Computed values

We ran r2SCAN+U+rVV10 on MnSn₅Cl₁₂ [C2/m, monoclinic] and found that its Bader volume averaged over Mn sites is 11.7 Å^3, its Bader volume averaged over Sn sites is 22.6 Å^3 and its Bader volume averaged over Cl sites is 31.5 Å^3.
When Y₂MgHfO₆ [R3, rhombohedral] is calculated with r2SCAN, the Bader volume averaged over Y sites is 12.8 Å^3, the Bader volume averaged over Mg sites is 4.8 Å^3, the Bader volume averaged over Hf sites is 10.0 Å^3 and the Bader volume averaged over O sites is 14.4 Å^3.
When LiTlBe2Cl6 [C2/c] is calculated with r2SCAN+rVV10, the Bader volume averaged over Li sites is 3.9 Å^3, the Bader volume averaged over Tl sites is 32.1 Å^3, the Bader volume averaged over Be sites is 1.8 Å^3 and the Bader volume averaged over Cl sites is 31.8 Å^3.
We ran r2SCAN+rVV10 on CsHgTe₂ [Cccm, orthorhombic] and found that its Bader volume averaged over Cs sites is 40.5 Å^3, its Bader volume averaged over Hg sites is 27.4 Å^3 and its Bader volume averaged over Te sites is 48.1 Å^3.
When Pt4SnGe [C2/c] is calculated with r2SCAN, the Bader volume averaged over Pt sites is 19.7 Å^3, the Bader volume averaged over Sn sites is 15.9 Å^3 and the Bader volume averaged over Ge sites is 10.5 Å^3.
We ran r2SCAN on RhIrZnSn [F-43m] and found that its Bader volume averaged over Rh sites is 16.5 Å^3, its Bader volume averaged over Ir sites is 19.4 Å^3, its Bader volume averaged over Zn sites is 10.5 Å^3 and its Bader volume averaged over Sn sites is 14.0 Å^3.
When ordered GeI₀.₅Br₁.₅ [C2/m, monoclinic] is calculated with r2SCAN+rVV10, the Bader volume averaged over Ge sites is 18.5 Å^3, the Bader volume averaged over I sites is 42.3 Å^3 and the Bader volume averaged over Br sites is 36.2 Å^3.
We ran r2SCAN on BaAgAl [C2/m] and found that its Bader volume averaged over Ba sites is 30.8 Å^3, its Bader volume averaged over Ag sites is 30.9 Å^3 and its Bader volume averaged over Al sites is 26.1 Å^3.
We ran r2SCAN on Sc₆Ru₅Al [Immm, orthorhombic] and found that its Bader volume averaged over Sc sites is 10.3 Å^3, its Bader volume averaged over Ru sites is 23.8 Å^3 and its Bader volume averaged over Al sites is 19.9 Å^3.
When Sr₄Fe₃RuO₁₂ [P4/mmm, tetragonal] is calculated with r2SCAN+U, the Bader volume averaged over Sr sites is 15.4 Å^3, the Bader volume averaged over Fe sites is 6.8 Å^3, the Bader volume averaged over Ru sites is 9.2 Å^3 and the Bader volume averaged over O sites is 12.0 Å^3.
We ran r2SCAN on Cu₅Al [P-62m, hexagonal] and found that its Bader volume averaged over Cu sites is 12.8 Å^3 and its Bader volume averaged over Al sites is 6.9 Å^3.
When ZrCo₃P₂ [C2/m, monoclinic] is calculated with r2SCAN, the Bader volume averaged over Zr sites is 12.6 Å^3, the Bader volume averaged over Co sites is 10.7 Å^3 and the Bader volume averaged over P sites is 14.2 Å^3.